| crystal | symmetry | functional | result |
|---|---|---|---|
| Fe1 O6 V2 | C2/c | r2SCAN+U | shear elastic modulus 18 GPa; tensile modulus 49 GPa |
| B4 Ti3 Zn1 | Pmmm | r²SCAN | shear elastic modulus 184 GPa; tensile modulus 423 GPa; Poisson ratio 0.15; D_calc 5.17 g/cm^3; bulk modulus B 199 GPa; universal anisotropic index 0.42 |
| Cs1 Pd1 Te1 | Pnma | GGA-PBEsol | shear elastic modulus 9 GPa; tensile modulus 23 GPa |
| Pd6CuAu | P4/mmm | r²SCAN | shear elastic modulus 49.3 GPa; tensile modulus 135 GPa; Poisson ratio 0.37; D_calc 12.6 g/cm^3; bulk modulus B 175 GPa; universal anisotropic index 1.5 |
| MgPdIn4 | I4/mcm | r²SCAN | shear elastic modulus 23.3 GPa; tensile modulus 62.2 GPa; Poisson ratio 0.34; D_calc 7.34 g/cm^3; bulk modulus B 63.9 GPa; universal anisotropic index 0.09 |
| Y2BiO2 | I4/mmm | r²SCAN | shear elastic modulus 36.0 GPa; tensile modulus 93.2 GPa; Poisson ratio 0.30; D_calc 6.89 g/cm^3; bulk modulus B 74.5 GPa; universal anisotropic index 1.0 |
| beta-SbO2 | C2/c | r²SCAN | shear elastic modulus 75 GPa; tensile modulus 181 GPa |
| Cl2 Dy2 P1 | P-3m1 | r²SCAN | shear elastic modulus 16 GPa; tensile modulus 40 GPa |
| Ca4 In1 Zn3 | I4/mmm | r²SCAN | shear elastic modulus 23.2 GPa; tensile modulus 57.5 GPa; Poisson ratio 0.24; D_calc 3.84 g/cm^3; bulk modulus B 36.8 GPa; universal anisotropic index 1.5 |
| Al2 C1 Co1 Ta3 | Fd-3m | r²SCAN | shear elastic modulus 169 GPa; tensile modulus 407 GPa; Poisson ratio 0.20; D_calc 11.6 g/cm^3; bulk modulus B 229 GPa; universal anisotropic index 0.00 |
| BiInTeO6 | P-31c | r²SCAN | shear elastic modulus 61.9 GPa; tensile modulus 162 GPa; Poisson ratio 0.31; D_calc 7.32 g/cm^3; bulk modulus B 131 GPa; universal anisotropic index 0.63 |
| Au1 Fe1 Pd6 | P4/mmm | r²SCAN | shear elastic modulus 55.9 GPa; tensile modulus 152 GPa; Poisson ratio 0.36; D_calc 12.4 g/cm^3; bulk modulus B 180 GPa; universal anisotropic index 1.0 |
| La6Ge2SbTe3 | C2/m | r2SCAN+rVV10 | shear elastic modulus 33.9 GPa; tensile modulus 85.3 GPa; Poisson ratio 0.26; D_calc 6.19 g/cm^3; bulk modulus B 58.4 GPa; universal anisotropic index 1.4 |
| C6H16N2O6 | P21 | r2SCAN+rVV10 | shear elastic modulus 7.8 GPa; tensile modulus 21.0 GPa; Poisson ratio 0.34; D_calc 1.47 g/cm^3; bulk modulus B 21.6 GPa; universal anisotropic index 1.3 |
| Br1 Ca2 Na1 Pb1 Se3 | Pmmm | r²SCAN | shear elastic modulus 27 GPa; tensile modulus 67 GPa |
| Co6 Nb1 Sn3 | P63/m | r²SCAN | shear elastic modulus 23 GPa; tensile modulus 64 GPa |
| Ba1 Ge3 O9 Zr1 | P-6c2 | r²SCAN | shear elastic modulus 39.7 GPa; tensile modulus 105 GPa; Poisson ratio 0.32; D_calc 4.47 g/cm^3; bulk modulus B 94.7 GPa; universal anisotropic index 0.05 |
| Au1 Dy1 In1 | P-62m | GGA-PBEsol | shear elastic modulus 41 GPa; tensile modulus 109 GPa |
| Mo3 Ti2 V2 | R-3m | r²SCAN | shear elastic modulus 65.1 GPa; tensile modulus 174 GPa; Poisson ratio 0.34; D_calc 7.53 g/cm^3; bulk modulus B 176 GPa; universal anisotropic index 0.33 |
| Fe1 Ge1 Zn1 | Pmmm | r²SCAN | shear elastic modulus 55.3 GPa; tensile modulus 139 GPa; Poisson ratio 0.25; D_calc 6.92 g/cm^3; bulk modulus B 93.1 GPa; universal anisotropic index 0.98 |
| Fe15 Mn2 Sc2 | R-3m | r²SCAN | shear elastic modulus 65 GPa; tensile modulus 168 GPa |
| Bi1 Cu1 O1 Te1 | P4/nmm | GGA-PBEsol | shear elastic modulus 27 GPa; tensile modulus 74 GPa |
| Cu1 Ga1 Pd2 | I4/mmm | GGA-PBEsol | shear elastic modulus 63 GPa; tensile modulus 171 GPa |
| Al2 Ta3 | Cmmm | r²SCAN | shear elastic modulus 95 GPa; tensile modulus 241 GPa |
| Be2 Se3 Zn1 | Cmc21 | r2SCAN+rVV10 | shear elastic modulus 45 GPa; tensile modulus 113 GPa |
| As1 Cu1 Sn1 Te1 | R3m | r2SCAN+rVV10 | shear elastic modulus 21 GPa; tensile modulus 57 GPa |
| C8 Na1 Sb2 Ta1 Zr8 | R-3m | r²SCAN | shear elastic modulus 92 GPa; tensile modulus 231 GPa |
| Au1 S3 Sb1 | P21/c | r2SCAN+rVV10 | shear elastic modulus 10.2 GPa; tensile modulus 25.7 GPa; Poisson ratio 0.26; D_calc 5.30 g/cm^3; bulk modulus B 16.5 GPa; universal anisotropic index 2.3 |
| Na1 Nd1 O4 Ti1 | P4/nmm | r²SCAN | shear elastic modulus 57.4 GPa; tensile modulus 150 GPa; Poisson ratio 0.30; D_calc 5.14 g/cm^3; bulk modulus B 125 GPa; universal anisotropic index 0.51 |
| ordered SnSe0.8S0.2 | C2/m | r2SCAN+rVV10 | shear elastic modulus 32.7 GPa; tensile modulus 82.2 GPa; Poisson ratio 0.26; D_calc 5.95 g/cm^3; bulk modulus B 56.4 GPa; universal anisotropic index 2.1 |
| Ba1 Cd2 Pt1 | Cmcm | r²SCAN | shear elastic modulus 21.3 GPa; tensile modulus 55.0 GPa; Poisson ratio 0.29; D_calc 8.85 g/cm^3; bulk modulus B 42.1 GPa; universal anisotropic index 0.89 |
| Cu4 Ge2 Si2 Y3 | Immm | r²SCAN | shear elastic modulus 79.3 GPa; tensile modulus 192 GPa; Poisson ratio 0.21; D_calc 6.39 g/cm^3; bulk modulus B 111 GPa; universal anisotropic index 0.09 |